First-principles data

- Fr2US4 in I4/mmm: r²SCAN+rVV10 cell volume V (Z = 2) 474.7 Å³
- monoclinic hafnia: LDA cell volume V 133.4 Å³, number of atoms in the cell 12, volume per atom 11.12 Å³
- V2RhGa in Pmmn: r²SCAN cell volume V 109.8 Å³, number of formula units Z 2, volume per atom 13.73 Å³
- Ca2RhF8 in C2/m: SevenNet-l3i5 (machine-learned potential) cell volume V (22 atoms) 311.7 Å³, volume per atom 14.17 Å³
- SnGe2Te3 in Immm: vdW-DF-cx cell volume V (Z = 2) 343.7 Å³
- InGaS2 in R3m: PET-OMAD-S+D3(BJ) (machine-learned potential) cell volume V (hexagonal axes, 12 atoms) 266.0 Å³
- Mg4LaZn in P4/mmm: r²SCAN-L cell volume V (Z = 1) 137.7 Å³
- YCuTe2 in P2/m: r²SCAN cell volume V 224.3 Å³, number of atoms in the cell 8, volume per atom 28.04 Å³
- ScTiN2 in I41/amd: r²SCAN cell volume V 165.1 Å³, number of atoms in the cell 16, volume per atom 10.32 Å³
- FeB-type TiSi in Pnma: LDA cell volume V 113.2 Å³, number of formula units Z 4
- Ge3SiS8 in P-42m: r²SCAN+rVV10 cell volume V (12 atoms) 262.3 Å³
- Pd3CuNi2In6 in R-3: OFR2 cell volume V (hexagonal axes, Z = 3) 674.0 Å³
- Ba4Au3 in R-3m: GGA-PBEsol cell volume V (hexagonal axes, 21 atoms) 720.8 Å³
- HfZr2N3 in Cmcm: PET-OMat-S (machine-learned potential) cell volume V 287.4 Å³, number of atoms in the cell 24
- Ti2W2VN5 in I4mm: RPBE cell volume V (Z = 2) 198.8 Å³
- B1 gallium(III) nitride: GGA-PBE cell volume V 78.03 Å³, number of atoms in the cell 8